DFT results

The Mg_Ga defect in Ga2GeSe in I-42d was studied in r2SCAN with HSE06 band edges, where its (0/−) acceptor level above the valence band equals 0.29 eV and its (0/−) acceptor level below the conduction band equals 0.91 eV. The O_P defect in Cd2Si2AsP3 in C2 (site 4c at 0.25 0.24 0.3) was studied in r2SCAN with HSE06 band edges, where its (+/−) transition level above the valence band equals 1.47 eV and its (+/−) transition level below the conduction band equals 0.44 eV. Within r2SCAN, the F_O–N_O center in IGZO (InGaZnO4) in P2/m (an ordered alloy) is found to have a (3+/+) transition level above the valence band of -0.55 eV and a (+/0) donor level above the valence band of 0.66 eV. The Si_N defect in 2H β-copper thiocyanate was studied in r2SCAN with HSE06 band edges, where its (+/0) donor level above the valence band equals 0.47 eV, its (+/0) donor level below the conduction band equals 2.73 eV, its (0/−) acceptor level above the valence band equals 1.50 eV and its (0/−) acceptor level below the conduction band equals 1.69 eV. V on Ge's site in Pb3GeO5 in P21 was studied in HSE06 (remark: further charges may be stable), where its (+/0) donor level above the valence band equals 2.47 eV, its (+/0) donor level below the conduction band equals 0.83 eV, its (0/−) acceptor level above the valence band equals 2.95 eV and its (0/−) acceptor level below the conduction band equals 0.36 eV. Within HSE06, N on O's site in gamma-BiB3O6 in P21/c (site 4e at 0.15 0.63 0.62) is found to have a (2+/+) double donor level above the valence band of 0.05 eV, a (2+/+) double donor level below the conduction band of 4.88 eV, a (+/0) donor level above the valence band of 1.21 eV, a (+/0) donor level below the conduction band of 3.73 eV, a (0/−) acceptor level above the valence band of 1.95 eV and a (0/−) acceptor level below the conduction band of 2.99 eV. Within DD-RSH-CAM, the Ca_i defect in CaZn(CO3)2 in R-3 (remark: further charges may be stable) is found to have a (+/0) donor level above the valence band of 6.29 eV and a (+/0) donor level below the conduction band of 2.68 eV. The Cu_i defect in hexagonal lithium phosphide in P6_3/mmc was studied in DD-RSH-CAM, where its (+/0) donor level above the valence band equals 1.65 eV and its (+/0) donor level below the conduction band equals 0.04 eV. The O_Sb defect in chalcopyrite ZnSiSb2 was studied in r2SCAN+rVV10 with HSE06 band edges (remark: further charges may be stable), where its (+/−) transition level above the valence band equals 0.38 eV, its (+/−) transition level below the conduction band equals 0.80 eV, its (−/3−) transition level above the valence band equals 0.87 eV and its (−/3−) transition level below the conduction band equals 0.30 eV. Within r2SCAN with HSE06 band edges, the F_S defect in CaCuSF in P4/nmm (remark: further charges may be stable) is found to have a (+/−) transition level above the valence band of 1.35 eV and a (+/−) transition level below the conduction band of 1.55 eV. Within r2SCAN+rVV10 with HSE06 band edges, the V_Nb defect in Au3NbTe4 in P-43m (remark: further charges may be stable) is found to have a (+/−) transition level above the valence band of 0.30 eV, a (+/−) transition level below the conduction band of 1.27 eV, a (−/2−) double acceptor level above the valence band of 0.57 eV, a (−/2−) double acceptor level below the conduction band of 1.01 eV, a (2−/3−) triple acceptor level above the valence band of 0.77 eV and a (2−/3−) triple acceptor level below the conduction band of 0.80 eV. Interstitial H in Y3CuGeSe7 in P63 was studied in r2SCAN with HSE06 band edges, where its (+/−) transition level above the valence band equals 1.09 eV and its (+/−) transition level below the conduction band equals 0.97 eV. Within r2SCAN with HSE06 band edges, the F_O defect in AgCd2AlO4 in I-42m is found to have a (+/0) donor level above the valence band of 1.34 eV and a (+/0) donor level below the conduction band of 0.02 eV. The Al_Zn defect in Ag2ZnSiS4 in Pc was studied in HSE06 (remark: further charges may be stable), where its (+/−) transition level above the valence band equals 2.81 eV and its (+/−) transition level below the conduction band equals 0.14 eV. Ba on Rb's site in RbYS2 in R-3m was studied in r2SCAN+rVV10 with HSE06 band edges, where its (+/0) donor level above the valence band equals 3.20 eV and its (+/0) donor level below the conduction band equals 0.07 eV. Within HSE06, N vacancy in C17H10AgF5N4O2 in P-1 is found to have a (+/0) donor level above the valence band of 0.19 eV, a (+/0) donor level below the conduction band of 2.64 eV, a (0/−) acceptor level above the valence band of 1.81 eV and a (0/−) acceptor level below the conduction band of 1.02 eV. The V_Zn defect in zinc silicate-II was studied in r2SCAN with HSE06 band edges (remark: further charges may be stable), where its (−/2−) double acceptor level above the valence band equals 2.17 eV and its (−/2−) double acceptor level below the conduction band equals 2.57 eV. Within HSE06, the Li_Ca defect in Ca2Ti3O8 in C2/m is found to have a (2+/+) double donor level above the valence band of 0.88 eV, a (2+/+) double donor level below the conduction band of 3.54 eV, a (+/−) transition level above the valence band of 1.22 eV and a (+/−) transition level below the conduction band of 3.20 eV. The O_As defect in cubic boron arsenide in F-43m was studied in r2SCAN with HSE06 band edges, where its (+/0) donor level above the valence band equals 0.29 eV and its (+/0) donor level below the conduction band equals 1.54 eV. Within r2SCAN with HSE06 band edges, the V_Na defect in Na2Ga2GeO6 in C2/m (remark: further charges may be stable) is found to have a (0/−) acceptor level above the valence band of 1.27 eV and a (0/−) acceptor level below the conduction band of 3.88 eV. Within r2SCAN, B on Si's site next to interstitial H in HfSiO4 in I41/amd is found to have a (+/0) donor level above the valence band of -0.06 eV and a (0/2−) transition level above the valence band of 4.85 eV. The Al_Mg defect in ordered Mg0.5Cd0.5Se in P-4m2 was studied in HSE06 (remark: further charges may be stable), where its (+/0) donor level above the valence band equals 2.46 eV and its (+/0) donor level below the conduction band equals 0.04 eV. Within HSE06, the N_Te defect in ordered Hg0.5Cd0.5Te in P-4m2 (remark: further charges may be stable) is found to have a (+/−) transition level above the valence band of 0.05 eV and a (+/−) transition level below the conduction band of 0.67 eV. Within r2SCAN with HSE06 band edges, the Sr_Ag defect in BaAg2PdF6 in C2/m (remark: further charges may be stable) is found to have a (+/0) donor level above the valence band of 1.75 eV and a (+/0) donor level below the conduction band of 1.54 eV.